DFT results

Compound	Symmetry	System	Theory	Remark	Result
CrZn2Al	P4/mmm	-	DFT-r2SCAN	-	resistivity times mean free path along worst axis 28.3 ×10⁻¹⁶ Ω m²
NiAs-type AlAs	P63/mmc	Se substituting for Al, 1 in 18	OFR2	doubtful: it includes the strain energy of another functional's geometry	substitution energy 1.79 eV
BN	P-6m2	-	DFT-r2SCAN	-	powder d 9.99 pm/V; largest d with pump and harmonic polarised alike 14.5 pm/V; Miller ratio 0.412 pm/V
rhombohedral Sb2S3 (antimony trisulfide)	R-3c	at 1.5 GPa	TM	-	median energy of the optical transitions 3.540 eV
rhombohedral CaNi4As2	R-3m	-	DFT-r2SCAN	-	width of hyperbolic range 0.06 eV; mean interband ε2 from 800 to 2500 nm 30
cubic sodium sulfide	-	S_i center	r2SCAN with HSE06 band edges	further charges may be stable	zero phonon line (hole capture at charge -2) 2.70 eV; relaxation energy (hole capture at charge -2) 0.63 eV; mean phonon energy (hole capture at charge -2) 26 meV; lower bound on the Huang Rhys factor (hole capture at charge -2) 24.2; classical barrier to nonradiative capture (hole capture at charge -2) 1.70 eV; emission peak if radiative (hole capture at charge -2) 2.07 eV
tetragonal YFeNiP2	I-4m2	-	r2SCAN+SOC	-	orbital moments (spins along c, Ni) 0.011 μB; orbital moments (spins along a, Ni) 0.003 μB
monoclinic Ba3Al2Ge4	C2/m	-	DFT-r2SCAN	-	states at the Fermi level 0.028 per eV per atom
monoclinic Am2Ti3O8	C2/m	-	r2SCAN+U	-	states at the Fermi level 0.18 per eV per atom
tetragonal Cs2TaOBrCl4	I4mm	-	DFT-PBEsol	-	volume 30.4 Å³ per atom
monoclinic CuTeCl6	C2	-	DFT-HSE06	-	computed band gap 2.06 eV
rhombohedral CaCu4P2	R-3m	+1% biaxial strain in the (0001) plane, other dimensions held	DFT (LDA)	-	computed band gap 0.00 eV
orthorhombic La2CuAg	Pmc2_1	-	DFT-r2SCAN	-	electrons per atom (filled shells, Ag 4d) 9.7; band centre from the Fermi level (filled shells, Ag 4d) -5.45 eV
monoclinic In2Hf3S6	C2/m	-	DFT-HSE06	-	computed band gap 0.00 eV
MgScS2	R-3m	-	DFT-r2SCAN	-	mean Bader basin volume (Mg) 5.5 Å³; mean Bader basin volume (Sc) 11.0 Å³; mean Bader basin volume (S) 27.1 Å³
Pr2MgGe2	P4/mbm	-	DFT-r2SCAN	-	mean Bader charge (Pr) 1.30 e; mean Bader charge (Mg) 0.88 e; mean Bader charge (Ge) -1.74 e
orthorhombic Sc2TeS2	Immm	-	r2SCAN+rVV10	-	shear modulus 34.2 GPa; Young's modulus 85.3 GPa; Poisson ratio 0.25; density 3.77 g/cm³; hydrostatic bulk modulus 54.4 GPa; universal anisotropy index 0.89
tetragonal Fr2SnAt2Cl2	I4/mmm	-	r2SCAN+rVV10	-	volume 43.7 Å³ per atom
trigonal K4Zr5O12	P-3m1	-	DFT-r2SCAN	-	mean Bader charge (K) 0.83 e; mean Bader charge (Zr) 2.61 e; mean Bader charge (O) -1.37 e
(Nb2O5)0.515(TiO2)0.485 glass	-	-	r2SCAN+rVV10	a learned potential made the glass	density 4.18 g/cm³
tetragonal BaAg2GeS4(0 0 1) slab	I-42m	-	the study of adsorption in HSE06 (starting from r2SCAN+rVV10's structures)	-	adsorption energy of H by HSE06 1.08 eV
monoclinic KBOF2	P2_1/c	-	DFT-HSE06	-	computed band gap 8.11 eV
orthorhombic BaSrSi	Pnma	-	DFT-r2SCAN	without LO-TO splitting	top optical phonon 225 cm⁻¹
cubic Ra2ScTaO6	Fm-3m	-	r2SCAN shifted to the HSE06 gap	-	onset of direct absorption at 10 per μm 5.21 eV; direct absorption at 589 nm 0.00 per μm; efficiency of an ideal solar cell 0.5 μm thick by direct absorption 0.0 %